Simulation summary

Task: estimate the rigid-ion Morse (force field) result for BaSr2Si3O9 (R3m).
Answer: unit cell volume (hexagonal axes, Z = 3) 526.7 Å³ and volume per atom 11.70 Å³

Q: What does r²SCAN+rVV10 give for Y4C5 (Pbam)?
A: The unit-cell volume (18 atoms) is 287.3 Å³.

Task: estimate the r²SCAN+SOC result for PbSnZnTe3 (I4mm).
Answer: unit-cell volume (12 atoms) 369.3 Å³

Q: What does r²SCAN+U give for wurtzite BeO?
A: The volume of the conventional unit cell (Z = 2) is 27.40 Å³.